Calculated properties

| formula | symmetry | system | theory | remark | result |
|---|---|---|---|---|---|
| RbGeVSe3 | P21/m, monoclinic | - | r2SCAN+rVV10 | - | energy separation between the spin-up and spin-down valence band maxima 0.15 eV; fully spin-polarised energy range at the bottom of the conduction band 0.84 eV |
| Ti2AgAu | Pmm2, orthorhombic | 1/1 superlattice | LDA (VWN) | - | N(E) within ~0.4 eV of E_F 1.309 states/eV per atom; spin polarisation near the Fermi level 1.99 % |
| FeGeOSe | Pca21, orthorhombic | 2D slab, number of layers: 1 | rVV10 | not the ground state | formation energy from the elements -0.53 eV per atom |
| Ti2GeC MAX phase | P63/mmc | - | PBEsol | - | formation energy from the elements -0.91 eV per atom |
| CuGa(SO4)2 | C2/m, monoclinic | - | r²SCAN | without LO-TO splitting | highest Γ-point phonon frequency 1257 1/cm |
| CdSnBi2 | Fm-3m, cubic | - | HSE06 | - | theoretical VBM–CBM gap 0.00 eV |
| BaNi2Sn2O7 | I4/mmm, tetragonal | - | HSE06 | - | theoretical VBM–CBM gap 2.99 eV |
| CaGa2As2 | P63/mmc, hexagonal | at T = 300 K | r²SCAN | - | a-axis lattice thermal conductivity of a single 100 nm grain 5.4 W/m·K; lattice thermal conductivity along the b axis within a single 100 nm grain 5.4 W/m·K; κ_L ∥ c (within one 100 nm grain) 3.7 W/m·K |